{"formula": "Rb2CuP", "sg": "Cmcm", "xc": "r2SCAN+rVV10", "absolute value of eQV_zz/h at the copper nucleus [MHz]": 55.2, "max. NQR freq. (Cu) [MHz]": 27.6, "V_zz at the P nucleus [×10²¹ V/m²]": -0.22, "η_Q(P)": 0.52}
{"formula": "Ba2AlSb2", "sg": "Ibam", "xc": "r2SCAN+rVV10", "absolute value of eQV_zz/h at the aluminum nucleus [MHz]": 0.258, "max. NQR freq. (Al) [MHz]": 0.068, "V_zz at the Sb nucleus [×10²¹ V/m²]": -15.5, "η_Q(Sb)": 0.29, "absolute value of eQV_zz/h at the antimony nucleus [MHz]": 203, "max. NQR freq. (Sb) [MHz]": 60.0}
{"formula": "CdAtBr", "sg": "P21/m", "xc": "r2SCAN+rVV10", "absolute value of eQV_zz/h at the bromine nucleus [MHz]": 45.9, "max. NQR freq. (Br) [MHz]": 23.8}
{"formula": "Rh3In2Sb", "sg": "Cmcm", "xc": "r²SCAN", "absolute value of eQV_zz/h at the antimony nucleus [MHz]": 105, "max. NQR freq. (Sb) [MHz]": 30.9}
{"formula": "SrMg2S3", "sg": "P-3m1", "xc": "r²SCAN", "absolute value of eQV_zz/h at the magnesium nucleus [MHz]": 1.08, "max. NQR freq. (Mg) [MHz]": 0.325}
{"formula": "Ca2Ir3Ga", "sg": "R-3m", "xc": "r²SCAN", "absolute value of eQV_zz/h at the gallium nucleus [MHz]": 34.1, "max. NQR freq. (Ga) [MHz]": 17.1}
{"formula": "calcium zinc arsenate hydroxide (CaZn(AsO4)(OH))", "sg": "P212121", "xc": "r²SCAN", "absolute value of eQV_zz/h at the zinc nucleus [MHz]": 28.0, "max. NQR freq. (Zn) [MHz]": 8.34, "V_zz at the H nucleus [×10²¹ V/m²]": 3.44, "η_Q(H)": 0.02, "absolute value of eQV_zz/h at the hydrogen nucleus [MHz]": 0.238, "max. NQR freq. (H) [MHz]": 0.179}
{"formula": "Ba2SbTe5", "sg": "I4mm", "xc": "r2SCAN+rVV10", "absolute value of eQV_zz/h at the antimony nucleus [MHz]": 201, "max. NQR freq. (Sb) [MHz]": 60.3}
{"formula": "SrAu4In2Al", "sg": "R-3m", "xc": "r²SCAN", "absolute value of eQV_zz/h at the indium nucleus [MHz]": 128, "max. NQR freq. (In) [MHz]": 21.3, "V_zz at the Al nucleus [×10²¹ V/m²]": 0.94, "η_Q(Al)": 0.00, "absolute value of eQV_zz/h at the aluminum nucleus [MHz]": 3.35, "max. NQR freq. (Al) [MHz]": 1.00}
{"formula": "SrRu(BO3)2", "sg": "R-3", "xc": "r²SCAN", "absolute value of eQV_zz/h at the ruthenium nucleus [MHz]": 209, "max. NQR freq. (Ru) [MHz]": 61.8, "V_zz at the B nucleus [×10²¹ V/m²]": 2.72, "η_Q(B)": 0.15, "absolute value of eQV_zz/h at the boron nucleus [MHz]": 2.67, "max. NQR freq. (B) [MHz]": 1.34}
{"formula": "MoPd4Pt4", "sg": "I4/mmm", "xc": "r²SCAN", "absolute value of eQV_zz/h at the palladium nucleus [MHz]": 75.2, "max. NQR freq. (Pd) [MHz]": 22.3}
{"formula": "Sc2Ti2CSb2", "sg": "I4/mmm", "xc": "r²SCAN", "absolute value of eQV_zz/h at the titanium nucleus [MHz]": 70.3, "max. NQR freq. (Ti) [MHz]": 15.0, "V_zz at the C nucleus [×10²¹ V/m²]": 1.11, "η_Q(C)": 0.00, "V_zz at the Sb nucleus [×10²¹ V/m²]": -0.65, "η_Q(Sb)": 0.62}
{"formula": "CaMg3Bi3", "sg": "R-3", "xc": "r2SCAN+rVV10", "absolute value of eQV_zz/h at the magnesium nucleus [MHz]": 1.47, "max. NQR freq. (Mg) [MHz]": 0.419, "V_zz at the Bi nucleus [×10²¹ V/m²]": 21.5, "η_Q(Bi)": 0.45, "absolute value of eQV_zz/h at the bismuth nucleus [MHz]": 219, "max. NQR freq. (Bi) [MHz]": 35.9}
{"formula": "KNaNbBr6", "sg": "P-31c", "xc": "r2SCAN+rVV10", "absolute value of eQV_zz/h at the sodium nucleus [MHz]": 0.530, "max. NQR freq. (Na) [MHz]": 0.267, "V_zz at the Nb nucleus [×10²¹ V/m²]": 13.6, "η_Q(Nb)": 0.02, "absolute value of eQV_zz/h at the niobium nucleus [MHz]": 106, "max. NQR freq. (Nb) [MHz]": 17.6}
{"formula": "CaPtInSn", "sg": "C2/m", "xc": "r²SCAN", "absolute value of eQV_zz/h at the indium nucleus [MHz]": 115, "max. NQR freq. (In) [MHz]": 19.1, "V_zz at the Sn nucleus [×10²¹ V/m²]": 13.9, "η_Q(Sn)": 0.18}
{"formula": "Ca3Mg2Ag3", "sg": "P63/mcm", "xc": "r²SCAN", "absolute value of eQV_zz/h at the magnesium nucleus [MHz]": 1.39, "max. NQR freq. (Mg) [MHz]": 0.418, "V_zz at the Ag nucleus [×10²¹ V/m²]": 8.86, "η_Q(Ag)": 0.05}
{"formula": "CsRb2LuTe3", "sg": "C2/m", "xc": "r2SCAN+rVV10", "absolute value of eQV_zz/h at the lutetium nucleus [MHz]": 1145, "max. NQR freq. (Lu) [MHz]": 245}
{"formula": "BaCa4Co2N4", "sg": "P4/ncc", "xc": "r²SCAN", "absolute value of eQV_zz/h at the calcium nucleus [MHz]": 3.43, "max. NQR freq. (Ca) [MHz]": 0.695, "V_zz at the Co nucleus [×10²¹ V/m²]": -4.13, "η_Q(Co)": 0.61, "absolute value of eQV_zz/h at the cobalt nucleus [MHz]": 42.0, "max. NQR freq. (Co) [MHz]": 8.65}
{"formula": "BaSrMgSe3", "sg": "Pnma", "xc": "r2SCAN+rVV10", "absolute value of eQV_zz/h at the strontium nucleus [MHz]": 15.1, "max. NQR freq. (Sr) [MHz]": 2.47, "V_zz at the Mg nucleus [×10²¹ V/m²]": -0.101, "η_Q(Mg)": 0.16, "absolute value of eQV_zz/h at the magnesium nucleus [MHz]": 0.484, "max. NQR freq. (Mg) [MHz]": 0.144}
{"formula": "K3LiCr2O8", "sg": "P-3m1", "xc": "r²SCAN", "absolute value of eQV_zz/h at the chromium nucleus [MHz]": 5.93, "max. NQR freq. (Cr) [MHz]": 2.97}
{"formula": "C4H4N2O10V4Zn", "sg": "Cmcm", "xc": "r2SCAN+rVV10", "absolute value of eQV_zz/h at the vanadium nucleus [MHz]": 8.03, "max. NQR freq. (V) [MHz]": 1.69}
{"formula": "La2Cu3ZnAl4", "sg": "P-4m2", "xc": "r²SCAN", "absolute value of eQV_zz/h at the zinc nucleus [MHz]": 11.6, "max. NQR freq. (Zn) [MHz]": 3.47}
{"formula": "MoAuAl2", "sg": "P4/mmm", "xc": "r²SCAN", "absolute value of eQV_zz/h at the aluminum nucleus [MHz]": 9.37, "max. NQR freq. (Al) [MHz]": 2.73}
{"formula": "SrCaPt2Zn2", "sg": "P-3m1", "xc": "r²SCAN", "absolute value of eQV_zz/h at the calcium nucleus [MHz]": 0.925, "max. NQR freq. (Ca) [MHz]": 0.198, "V_zz at the Zn nucleus [×10²¹ V/m²]": 9.09, "η_Q(Zn)": 0.00, "absolute value of eQV_zz/h at the zinc nucleus [MHz]": 26.8, "max. NQR freq. (Zn) [MHz]": 8.05}